DFT results

When the (10$\bar{2}$) AgCu$_{3}$F$_{9}$ surface [P2$_{1}$/m, No. 11] (top layer 2 F, then 2 F and AgF) is calculated with r2SCAN, the local moment on the copper atoms nearest the surface is 0.80 μB.
When $\mathrm{V_{S}}$ in GaPSeS$_{3}$ [P1, No. 1] (at (0.36, 0.86, 0.26), Wyckoff 1a) is calculated with DD-RSH-CAM, the (-/2-) thermodynamic transition level above the valence band edge is 2.93 eV and the (-/2-) thermodynamic transition level below the conduction band edge is 0.74 eV.
We ran r2SCAN shifted to the HSE06 gap on Tb(SO$_{4}$)F·H$_{2}$O [P2$_{1}$/c, No. 14] and found that its index of refraction at 44° to the a-axis for a wavelength of 589 nm is 1.62, its refractive index at 589 nm at 27° to the c axis is 1.65 and its refractive index n$_{b}$ at 589 nm is 1.66.
We ran r2SCAN with spin–orbit coupling on SiP$_{2}$Se$_{6}$ [R3, No. 146] (remark: The undoped crystal's own electrons and holes change the coefficient by 10 μV/K or more up to 10¹⁸ per cm³ at 900 K, and the second set's often at heavier doping and lower temperature too. Those values hang on the gap, and on giving electrons and holes the same relaxation time. r2SCAN usually makes a gap too narrow. HSE06 gives these bands a gap of 1.72 eV) and found that its undoped Seebeck coefficient at 900 K is -528 μV K⁻¹.